DFT results

crystal; theory; remark; conduction-band offset (BiScO₃ minus K₀.₅Ag₀.₅TaO₃) [eV]
K₀.₅Ag₀.₅TaO₃/BiScO₃ interface, (001) orientation, at the in-plane lattice constant of K₀.₅Ag₀.₅TaO₃; a dielectric-dependent hybrid+SOC; this method failed a lab check: barrier for electrons; 0.695